First-principles data

At the r²SCAN+rVV10 level, Dy6OsO12 (R-3) shows a cell volume V (hexagonal axes) of 759.8 Å³, a number of formula units Z of 3 and a volume per atom of 13.33 Å³. According to r²SCAN+rVV10, ScSn2Bi3 (R3m) has a volume of the conventional unit cell (hexagonal axes) of 592.7 Å³, a number of formula units Z of 3 and a volume per atom of 32.93 Å³. At the revPBE+D3 level, CoP2 (P21/c) shows a unit-cell volume (Z = 4) of 148.7 Å³. According to PET-MAD-S 1.6 (machine-learned potential), Pb3Ge2Si (Imm2) has a volume of the conventional unit cell (12 atoms) of 374.1 Å³. At the DFT-PBE level, Cr4B9 (R3m) shows a unit-cell volume (hexagonal axes) of 301.1 Å³, a number of atoms in the cell of 39 and a volume per atom of 7.720 Å³. At the MACE-MPA-0 (machine-learned potential) level, SrCaC2O6 (R-3) shows a volume of the conventional unit cell (hexagonal axes) of 409.5 Å³ and a number of formula units Z of 3. At the DFT-PBEsol level, AgCuCdSiS4 (I-4) shows a unit cell volume (16 atoms) of 320.0 Å³. At the DFT (r2SCAN) level, UAsTe (P4/nmm) shows a volume of the conventional unit cell of 156.9 Å³ and a number of atoms in the cell of 6. At the DFT (r2SCAN) level, Mn2CrVSe6 (R3) shows a volume of the unit cell (hexagonal axes, Z = 3) of 616.5 Å³ and a volume per atom of 20.55 Å³. At the r²SCAN+rVV10 level, MgTlSb (P4/nmm) shows a conventional cell volume (6 atoms) of 174.1 Å³ and a volume per atom of 29.02 Å³. At the DFT-PBEsol level, Y5Si2O12 (C2/m) shows a unit-cell volume of 455.7 Å³, a number of formula units Z of 2 and a volume per atom of 11.99 Å³. According to DFT-PBEsol, Ta5WAu2 (P-4m2) has a cell volume V of 136.7 Å³ and a number of formula units Z of 1. According to DFT (r2SCAN), PtTi9O20 (Cmmm) has a volume of the conventional unit cell of 627.6 Å³ and a number of atoms in the cell of 60. At the DFT (r2SCAN) level, orthorhombic perovskite lanthanum orthochromite shows a unit cell volume of 234.8 Å³, a number of atoms in the cell of 20 and a volume per atom of 11.74 Å³. According to HSE06+D3, tetragonal BiOCl (P4/nmm) has a unit cell volume of 112.7 Å³, a number of formula units Z of 2 and a volume per atom of 18.79 Å³. At the DFT (r2SCAN) level, BaRuGa2Al (P4/mmm) shows a conventional cell volume of 112.7 Å³ and a number of formula units Z of 1.